Computed values

Zr3Ti3GaSb2 (space group P-62m)
functional: r2SCAN
shear elastic modulus: 70.3 GPa
elastic modulus (E): 177 GPa
ν: 0.26
mass density: 6.77 g/cc
bulk modulus of elasticity: 123 GPa
universal anisotropic index: 0.16

Sn2Sb2Se5 (space group P-3m1, no. 164)
functional: r²SCAN+rVV10
shear elastic modulus: 24 GPa
elastic modulus (E): 61 GPa

Ti5VC3 (space group C2/m, no. 12)
functional: r2SCAN
shear elastic modulus: 120 GPa
elastic modulus (E): 301 GPa
ν: 0.25
mass density: 4.72 g/cc
bulk modulus of elasticity: 203 GPa
universal anisotropic index: 0.23

Fe2CoIr9 (space group P4/mmm)
functional: r2SCAN
shear elastic modulus: 175 GPa
elastic modulus (E): 442 GPa
ν: 0.26
mass density: 19.2 g/cc
bulk modulus of elasticity: 310 GPa
universal anisotropic index: 0.38

mullite-type Al5O6(BO3)
functional: r2SCAN
shear elastic modulus: 84.3 GPa
elastic modulus (E): 218 GPa
ν: 0.29
mass density: 2.94 g/cc
bulk modulus of elasticity: 172 GPa
universal anisotropic index: 0.17
observed: shear modulus 85 GPa (ceramic, 99% dense), Young's modulus 214 GPa (ceramic, 99% dense), Poisson's ratio 0.258 (ceramic, 99% dense), density 2.92 g/cm³ (ceramic, 99% dense), bulk modulus 148 GPa (ceramic, 99% dense)

Ir6GaAl5 (space group Cmmm)
functional: r2SCAN
shear elastic modulus: 114 GPa
elastic modulus (E): 297 GPa
ν: 0.30
mass density: 13.9 g/cc
bulk modulus of elasticity: 252 GPa
universal anisotropic index: 0.21

LaNi3PdGa (space group P2/m, no. 10)
functional: r2SCAN
shear elastic modulus: 55.5 GPa
elastic modulus (E): 147 GPa
ν: 0.32
mass density: 8.78 g/cc
bulk modulus of elasticity: 135 GPa
universal anisotropic index: 0.32

Hf2Rh3Pd3 (space group Pmmm, no. 47)
functional: r2SCAN
shear elastic modulus: 101 GPa
elastic modulus (E): 261 GPa
ν: 0.30
mass density: 13.3 g/cc
bulk modulus of elasticity: 213 GPa
universal anisotropic index: 0.46

In7GaO12 (space group C2/c, no. 15)
functional: r2SCAN
shear elastic modulus: 67.5 GPa
elastic modulus (E): 179 GPa
ν: 0.33
mass density: 6.98 g/cc
bulk modulus of elasticity: 172 GPa
universal anisotropic index: 0.00

RbCaH3 (space group Pm-3m, no. 221)
functional: r2SCAN
shear elastic modulus: 21 GPa
elastic modulus (E): 49 GPa

Nb2Pd3 (space group I4/mmm)
functional: r2SCAN
shear elastic modulus: 70.5 GPa
elastic modulus (E): 189 GPa
ν: 0.34
mass density: 10.6 g/cc
bulk modulus of elasticity: 195 GPa
universal anisotropic index: 1.7

Ag6CdBr8 (space group Fm-3m)
functional: r²SCAN+rVV10
shear elastic modulus: 11 GPa
elastic modulus (E): 31 GPa